Calculated properties

LaGaTe2 (P2_1/m) by an optimally tuned hybrid (PBE-based) → optimally tuned αSR 23.7 %, spread of the Wannier function used for tuning 7.38 Å²